Within r2SCAN meta-GGA, Ti4C [Pm-3m, No. 221] is found to have a volume of 15 Å³ per atom.